Computed values

r²SCAN gives AgAl2O2(PO4) (C2/c) an E_hull of 78 meV/atom, a cohesive energy of the solid of 5.56 eV atom⁻¹ and a ρ of 4.02 g/cm3.

r2SCAN+rVV10 gives amorphous Sb32Se68 (remark: a learned potential made the glass) a mean coordination of 2.46 and a formation energy per atom of -0.122 eV atom⁻¹.

GGA-PBEsol gives monoclinic CuBiO2 (P21/m) (-1.5% (001) biaxial strain) (remark: doubtful) a static ε_r of 23.8.

r²SCAN predicts that a neutral Sn-on-Ni antisite (next to 10 Ni and 2 Sn) in Ni5Sn (R32) (24-atom cell, Ni-rich) has a defect formation enthalpy ΔH_f of 0.40 eV.

r²SCAN gives tetragonal Y2TiPt4Ge3 (P-4m2) a ρ × λ (worst axis) of 26.8 ×10⁻¹⁶ Ω m² and a degree of transport spin polarisation of 5 %.

r2SCAN with HSE06 band edges predicts that a tellurium-on-barium antisite in triclinic Ba2P2TeO9 (P-1) (on the 2i (0.37, 0.81, 0.42) site) has a zero-phonon energy for electron capture at a centre of charge +2 of 2.62 eV and a classical barrier for nonradiative electron capture in the +2 charge state of 0.02 eV.

r²SCAN predicts that rhombohedral yttrium fluorosulfide (R-3m) (remark: without LO-TO splitting) has a highest optical phonon frequency at Γ of 444 cm-1.

HSE predicts that monoclinic ruthenium(IV) oxide (C2/m) has a maximum magnitude of the atomic-sphere moment μ(Ru) of 1.06 μB.

a dielectric-dependent hybrid+SOC gives the junction between LaGaO3 and SrxPb1−xTiO3 (x = 0.5) on a (001) SrTiO3 substrate (remark: this method failed a lab check: barrier for electrons) a conduction band step from the first layer to the second layer of -2.066 eV.

the study of doping limits (r2SCAN, against HSE06's band edges) predicts that chalcopyrite MgSiSb2 has a depth of the n-type pinning level below the bottom of the conduction band of 0.45 eV and an E_pin(p-type) − E_VBM of 0.16 eV.

EAM (force field) gives tetragonal MgZrAg (P4/nmm) (remark: doubtful: it relaxed to a cell whose proportions differ from the given one's by over 8%) a volume of 21.0 Å^3/atom.

rVV10 predicts that tetragonal VPd6In (P4/mmm) (10 GPa) has an electronic DOS in a window of about ±0.2 eV centered on the Fermi energy of 0.558 states/eV per atom, a spin polarization P close to the Fermi level of 40.70 % and a largest local magnetic moment (spin contribution) of 0.446 μB.